r2SCAN gives Hf3NbN in Pm-3m an energy above hull (E_hull) of 67 meV per atom, an E_coh per atom of 6.84 eV/atom, a density of states at the Fermi energy of 0.51 per eV per atom, a γ_band of 6.05 mJ/(mol K²), a density ρ of 12.14 g/cm3 and a ΔH_f (incl. SOC) of -0.778 eV/atom.
r2SCAN gives Ni2RhPt3 in Cmmm an energy above hull (E_hull) of 17 meV per atom, an E_coh per atom of 5.39 eV/atom, a density of states at the Fermi energy of 1.04 per eV per atom, a γ_band of 14.70 mJ/(mol K²), a density ρ of 16.3 g/cm3 and a ΔH_f (incl. SOC) of -0.085 eV/atom.
r2SCAN predicts that ZnPdRhHf in F-43m has an energy above hull (E_hull) of 51 meV per atom, an E_coh per atom of 5.09 eV/atom, a density of states at the Fermi energy of 0.56 per eV per atom, a γ_band of 5.28 mJ/(mol K²), a density ρ of 12.08 g/cm3 and a ΔH_f (incl. SOC) of -0.752 eV/atom.
r2SCAN predicts that Mo2W5Ta5 in C2/m has an energy above hull (E_hull) of 28 meV per atom, an E_coh per atom of 7.69 eV/atom, a density of states at the Fermi energy of 0.51 per eV per atom, a γ_band of 14.3 mJ/(mol K²), a density ρ of 16.8 g/cm3 and a ΔH_f (incl. SOC) of -0.118 eV/atom.